Within DFT (PBEsol), Bi1 Ca1 Tl1 (F-43m) is found to have a unit-cell volume (Z = 4) of 403.8 Å³.

Br1 Cl1 Sn1 (Cm) was studied in r2SCAN+rVV10, where its unit-cell volume equals 188.5 Å³, its number of atoms in the cell equals 6 and its volume per atom equals 31.42 Å³.

Within PET-OMAD-S+D3(BJ) (machine-learned potential), Cs2SiAsP (Ima2) is found to have a unit-cell volume (20 atoms) of 619.5 Å³ and a volume per atom of 30.98 Å³.

Within r2SCAN+D4, Te5 Th1 (Cmcm) is found to have a unit-cell volume (24 atoms) of 938.4 Å³.

half-Heusler LiMgAs was studied in r2SCAN meta-GGA, where its unit-cell volume (12 atoms) equals 235.2 Å³.

Within DFT (PBEsol), Li4Se3S (P3m1) is found to have a unit-cell volume of 144.1 Å³ and a number of formula units Z of 1.

Within r2SCAN+rVV10, Bi4 O7 (P-1) is found to have a unit-cell volume (Z = 2) of 337.9 Å³.

N5 Nb4 V1 (C2/m) was studied in DFT (PBE) (remark: not the ground state), where its unit-cell volume (Z = 2) equals 209.0 Å³.

Within r2SCAN meta-GGA, Al1 O3 V1 (P21/m) (remark: not the ground state) is found to have a unit-cell volume (Z = 2) of 108.1 Å³ and a volume per atom of 10.81 Å³.

Within HSE06 hybrid DFT, CaIrO3 (P6322) is found to have a unit-cell volume of 135.0 Å³ and a number of atoms in the cell of 10.

Ge1 Hf1 In2 O7 (Cm) was studied in DFT (PBEsol), where its unit-cell volume (22 atoms) equals 308.5 Å³.

Within PET-OMat-S+D3(BJ) (machine-learned potential), HfS2 (hafnium disulfide) (R-3m) is found to have a unit-cell volume (hexagonal axes) of 198.3 Å³ and a number of atoms in the cell of 9.

Within DFT (PBE), Sc2Ga2P2SbAs (Pmm2) is found to have a unit-cell volume (8 atoms) of 211.3 Å³.

Ge1 Ir1 Pd1 (P63mc) was studied in HISS, where its unit-cell volume equals 88.75 Å³, its number of atoms in the cell equals 6 and its volume per atom equals 14.79 Å³.

I1 In4 Ir1 (P4/nbm) was studied in r2SCAN meta-GGA, where its unit-cell volume equals 356.5 Å³ and its number of formula units Z equals 2.

Within PBE+rVV10L, B1 Ca3 N3 (P4/mmm) is found to have a unit-cell volume (Z = 1) of 102.4 Å³ and a volume per atom of 14.63 Å³.

In1 N3 Sc1 Y1 (P3m1) was studied in r2SCAN+D3(BJ), where its unit-cell volume equals 76.32 Å³ and its number of formula units Z equals 1.

Ca2 Cu1 O6 Ru1 (R3) was studied in DFT (PBEsol), where its unit-cell volume (hexagonal axes, Z = 3) equals 336.5 Å³.

Au1 Ir1 O4 (R-3) was studied in r2SCAN meta-GGA, where its unit-cell volume (hexagonal axes) equals 663.7 Å³ and its number of formula units Z equals 9.

Ru2GaAs (P21) was studied in r2SCAN+rVV10, where its unit-cell volume equals 114.2 Å³, its number of atoms in the cell equals 8 and its volume per atom equals 14.27 Å³.

Ag2SiS3 (P21/c) was studied in r2SCAN+rVV10, where its unit-cell volume equals 502.3 Å³, its number of formula units Z equals 4 and its volume per atom equals 20.93 Å³.

EuOBr (P4/nmm) was studied in r2SCAN+rVV10, where its unit-cell volume equals 122.7 Å³ and its number of formula units Z equals 2.

Within TM, ordered Hf0.5Ti0.5O2 (I41md) is found to have a unit-cell volume (24 atoms) of 276.2 Å³.

Ni3 Sn2 Zn3 (Pmm2) was studied in DFT (PBE), where its unit-cell volume equals 121.1 Å³ and its number of atoms in the cell equals 8.